DFT results

the Y-Co compound YCo (No. 194) was studied in PBEsol+DMFT, where its γ_el equals 15.868 mJ/(mol K²). Within PBEsol+DMFT, the (10-11) face of cobalt telluride Co5Te6 (No. 148) (5.4 Å thick film) is found to have a γ_el of 32.41 mJ/(mol K²). Within PBEsol+DMFT, the Sc-Co-Al-Ga compound Sc3CoAl3Ga2 (No. 189) is found to have a γ_el of 10.377 mJ/(mol K²). The (110) face of Mg-Sc-Hf-Fe compound MgScHfFe (No. 99) (4.3 Å thick film) was studied in PBEsol+DMFT, where its γ_el equals 11.572 mJ/(mol K²). Within PBEsol+DMFT, the Ti-Ta-Bi compound Ti2TaBi (No. 123) is found to have a γ_el of 8.460 mJ/(mol K²). Within PBEsol+DMFT, the Pt-Ni-Co compound Pt5Ni4Co (No. 123) is found to have a γ_el of 82.68 mJ/(mol K²). the Ti-Ag compound Ti2Ag3 (No. 63) was studied in PBEsol+DMFT, where its γ_el equals 27.430 mJ/(mol K²). the Ni-Ag-Ga compound Ni2AgGa2 (No. 164) (with the lattice vectors of Pt2AgGa2) was studied in PBEsol+DMFT, where its γ_el equals 8.650 mJ/(mol K²).